At the AMSET without the carriers' screening of phonons (r²SCAN's bands fitted to HSE06's, with spin-orbit coupling) level, Cu2BeGeSe4 (space group I-4) (temperature: 600, bands: hse06, carriers: electrons, doping: 19) shows a thermoelectric power from AMSET for 10¹⁹ electrons/cm³ at 600 K of -319 uV/K.
According to AMSET without the carriers' screening of phonons (r²SCAN's bands fitted to HSE06's, with spin-orbit coupling), PbPtS₃ (space group Pnma, No. 62) (temperature: 600, bands: hse06, carriers: electrons, doping: 19) has a thermoelectric power from AMSET for 10¹⁹ electrons/cm³ at 600 K of -430 uV/K, a peak n-type thermoelectric power factor S²σ at 600 K from AMSET of 18.6 μW/(cm K²), an n-type PF_max at 600 K (AMSET, best axis) of 28.3 μW/(cm K²), an n-type power factor anisotropy at 600 K (AMSET, best-axis peak over worst-axis value at the same doping) of 2.7 and a peak dimensionless figure of merit for electron carriers at 600 K with an assumed phonon thermal conductivity κ_ph of 0.78.